First-principles data

crystal  space group  method  result
Rh2Sn5  C2/c  r²SCAN  ρλ along the worst axis 25.4 ×10⁻¹⁶ Ω m²
tetragonal MgSr2  P4/mmm  r²SCAN  ρλ along the worst axis 22.4 ×10⁻¹⁶ Ω m²
tetragonal MnCeGe  P4/nmm  r²SCAN  ρλ along the worst axis 117 ×10⁻¹⁶ Ω m²
triclinic Au4CuPd7  P-1  r²SCAN  ρλ along the worst axis 17.0 ×10⁻¹⁶ Ω m²; spin polarization of the current 20 %
hexagonal SnZr4C2Te  P-6m2  r²SCAN  ρλ along the worst axis 69.2 ×10⁻¹⁶ Ω m²
ScTi4Zn5  P4/mmm  r²SCAN  ρλ along the worst axis 49.0 ×10⁻¹⁶ Ω m²
tetragonal Pt12Co3V  P4/mmm  r²SCAN  ρλ along the worst axis 13.6 ×10⁻¹⁶ Ω m²; spin polarization of the current -8 %
Ba3Al2Si3  Cmcm  r²SCAN  ρλ along the worst axis 172 ×10⁻¹⁶ Ω m²
orthorhombic ordered RhSb0.5As0.5  Pmn21  r²SCAN  ρλ along the worst axis 36.9 ×10⁻¹⁶ Ω m²
orthorhombic In5Ir3La2  Cmc21  r²SCAN  ρλ along the worst axis 71.6 ×10⁻¹⁶ Ω m²
Mg5Pt4Au  P4/mmm  r²SCAN  ρλ along the worst axis 14.8 ×10⁻¹⁶ Ω m²
monoclinic InAg2Sc8  C2/m  r²SCAN  ρλ along the worst axis 54.8 ×10⁻¹⁶ Ω m²